Calculated properties

[r2SCAN meta-GGA] CaFe5P3 (Cmcm): unit cell volume = 500.8 Å³, number of formula units Z = 4
[DFT (PBEsol)] Ni₂TaZr₃ (#42): unit-cell volume (Z = 4) = 406.6 Å³
[AM05] rutile CoF₂: unit cell volume = 68.34 Å³, number of formula units Z = 2, volume per atom = 11.39 Å³
[PBE+D3(BJ)] As₂SSe₂ (#8): volume of the conventional unit cell (Z = 4) = 443.4 Å³
[r2SCAN meta-GGA] GaRhSr₄ (#15): conventional cell volume = 835.7 Å³, number of atoms in the cell = 24
[DFT (PBEsol)] AlFeLa₂O₆ (#148): conventional cell volume (hexagonal axes) = 323.6 Å³, number of atoms in the cell = 30, volume per atom = 10.79 Å³
[r2SCAN meta-GGA] K₄N₆O₁₂Ru (#148): volume of the conventional unit cell (hexagonal axes, 69 atoms) = 1060 Å³
[r2SCAN meta-GGA] Fe₈ZnZr₃ (#160): volume of the conventional unit cell (hexagonal axes, Z = 3) = 515.2 Å³
[HSE06 hybrid DFT] Hg₂Pb₃S₄Se (#119): volume of the unit cell = 647.7 Å³, number of atoms in the cell = 20
[DFT (PBEsol)] F₄KY (#166): unit-cell volume (hexagonal axes) = 281.6 Å³, number of formula units Z = 3
[SevenNet-l3i5+D3(BJ) (machine-learned potential)] Cu₂S₃SeSnZn (#5): cell volume (Z = 4) = 650.9 Å³
[DFT (PBEsol)] In5Al3As4Sb4 (R3m): unit cell volume (hexagonal axes) = 1404 Å³, number of formula units Z = 3
[r2SCAN meta-GGA] AlO₄Ru (#14): unit cell volume (Z = 2) = 118.2 Å³
[DFT (PBE)] BaSrCaMgGe2O8 (P3m1): volume of the unit cell = 196.7 Å³, number of formula units Z = 1
[BEEF-vdW] FeNi₇ (#225): unit cell volume (32 atoms) = 356.8 Å³
[r²SCANh] CaUZr22O24N16 (P1): unit cell volume (Z = 1) = 921.6 Å³
[PBE+D3(BJ)] Mo₃NbS₃Se₂Te₃ (#6): unit-cell volume = 249.1 Å³, number of formula units Z = 1, volume per atom = 20.76 Å³
[MEAM (force field)] Fe₂MnNi₉ (#164): conventional cell volume (Z = 1) = 135.1 Å³, volume per atom = 11.26 Å³
[r²SCAN+rVV10] zinc-blende PbSe: volume of the unit cell (8 atoms) = 315.2 Å³
[HSE06 hybrid DFT] Ba₃NS (#12): cell volume V = 701.0 Å³, number of atoms in the cell = 20
[r2SCAN meta-GGA] Co₃Cu₂O₅ (#156): unit-cell volume (Z = 1) = 100.6 Å³
[DFT-LDA] InB5As6 (Amm2): cell volume = 459.5 Å³, number of atoms in the cell = 24
[DFT (PBEsol)] F₆NaRb₂Tl (#148): volume of the conventional unit cell (hexagonal axes, Z = 3) = 514.8 Å³
[r²SCAN+rVV10] La₄Se₈SrY₃ (#166): unit cell volume (hexagonal axes, Z = 3) = 1271 Å³
[HSE06+D3(BJ)] Nb₃S₈W (#12): conventional cell volume (24 atoms) = 414.6 Å³, volume per atom = 17.28 Å³
[EAM (force field)] L10 NiPt: cell volume V (2 atoms) = 25.22 Å³, volume per atom = 12.61 Å³
[r2SCAN meta-GGA] Heusler Co₂SiV: cell volume = 178.6 Å³, number of atoms in the cell = 16
[r2SCAN meta-GGA] AgHf₅In₄ (#123): unit cell volume = 208.5 Å³, number of formula units Z = 1
[r2SCAN meta-GGA] HfMo₂ (#227): cell volume V (Z = 8) = 429.1 Å³
[r2SCAN meta-GGA] HfO₆P₂ (#205): volume of the conventional unit cell = 544.3 Å³, number of formula units Z = 4
[r2SCAN meta-GGA] BaSi (#63): cell volume = 252.9 Å³, number of formula units Z = 4
[r2SCAN meta-GGA] Co2Pd2SbAs (P4mm): volume of the conventional unit cell = 89.13 Å³, number of formula units Z = 1, volume per atom = 14.85 Å³